Simulation summary

tetragonal Ti₂ZrNi₄Sb₄ [No. 121] by HSE06 -> unit-cell volume 411.1 Å³, number of atoms in the cell 22
CsYZnTe3 [Cmcm] by HSE06+D3 -> volume of the conventional unit cell (24 atoms) 807.6 Å³
tetragonal NbW₂CrN₂ [No. 99] by MACE-MPA-0 (machine-learned potential) -> volume of the unit cell 69.47 Å³, number of formula units Z 1
rhombohedral V₅C₂N₃ [No. 166] by PET-OMat-S (machine-learned potential) -> volume of the conventional unit cell (hexagonal axes, 30 atoms) 266.4 Å³, volume per atom 8.880 Å³